Computed values

r2SCAN run on AlFe5 in Cmmm finished: magnetic moment = 12.67 μB per formula unit
HSE06 run on GdRbTe2 in R-3m (remark: other calculations of this phase find no net moment) finished: net moment = 7.0 μB per formula unit
HSEsol run on BiInTe in Pnma finished: magnetic moment = 0.00 μB/formula unit
PBE run on VAu4 in I4/m finished: magnetic moment = 0.00 μB/formula unit
r2SCAN run on Be2EuP2 in P-3m1 finished: magnetic moment = 7.0 μB per formula unit
r2SCAN+rVV10 run on MgGaAt5 in I-4 finished: magnetic moment = 0.00 μB per formula unit
r2SCAN run on CaGaF5 in C2/c finished: net magnetic moment = 0.00 μB per formula unit
LDA run on NiTa4C in P4/mcc finished: net moment = 0.00 μB per formula unit
r2SCAN+U+rVV10 run on Fe5Li3Na2O10 in Pmmn finished: total magnetic moment per formula unit = 0.00 μB
r2SCAN+rVV10 run on ScCsTe3 in Cc finished: total spin moment = 0.00 μB per formula unit
r2SCAN run on NiRh2Sb in I4/mmm finished: magnetic moment = 0.00 μB per formula unit
r2SCAN run on Tl2Li3 in I4/mmm finished: net magnetic moment per formula unit = 0.00 μB
r2SCAN+U run on CuCsO2 in Cmcm finished: total magnetic moment = 0.00 μB/formula unit
r2SCAN run on CuAuGa2Te4 in Pc finished: net magnetic moment = 0.00 μB/formula unit
HSE06 run on Pt3Mn in P6_3/mmc finished: net magnetic moment = 5.43 μB/formula unit
PBEsol run on CrV2CN2 in I4/mmm (remark: not the ground state) finished: total magnetic moment = 1.11 μB per formula unit
r2SCAN+rVV10 run on TiCuS2 in P2/m (remark: the magnetic order is undecided) finished: magnetic moment = 0.1 μB per formula unit
r2SCAN+rVV10 run on HfYO2N in R3m finished: total magnetic moment = 0.00 μB/formula unit
r2SCAN+rVV10 run on Cu2Rh in P-3m1 (remark: the magnetic order is undecided) finished: magnetic moment = 0.00 μB per formula unit
r2SCAN run on Pt2Rh6Co in C2/m finished: magnetic moment = 0.00 μB/formula unit
r2SCAN run on Sc2AlSi2 in Immm finished: magnetic moment = 0.00 μB per formula unit
r2SCAN run on NiPmSi2 in Cmcm (remark: 4f moments left out) finished: total magnetic moment = 0.00 μB/formula unit
r2SCAN+rVV10 run on YRbS4 in P4/nbm finished: net moment = 0.00 μB per formula unit
r2SCAN run on Sn3FeCa in I4mm finished: net magnetic moment = 1.61 μB per formula unit
r2SCAN run on SnPbO3 in R-3 finished: magnetic moment = 0.00 μB/formula unit
r2SCAN run on In5Co2Sr in Immm finished: net magnetic moment = 0.00 μB per formula unit
r2SCAN+U run on V2O3 in Pbcn (remark: the magnetic order is undecided) finished: net moment = 4.0 μB/formula unit
r2SCAN+rVV10 run on HgY4Te3 in Cmmm finished: total spin moment per formula unit = 0.00 μB
r2SCAN+rVV10 run on SbAs3 in R3 finished: magnetic moment = 0.00 μB per formula unit
PBE+U run on Fe3MnRb2F10 in P-1 (remark: another spin order may be lower) finished: magnetic moment = 0.99 μB per formula unit
r2SCAN run on AlNaK4O4 in I-4 finished: magnetic moment per formula unit = 0.00 μB
PBEsol run on LaZr35 in P-6m2 finished: magnetic moment = 0.00 μB/formula unit